Simulation summary

PdPtFe2 (I4/mmm, tetragonal) by DFT (PBE) => volume of the unit cell 112.5 Å³, number of atoms in the cell 8, volume per atom 14.06 Å³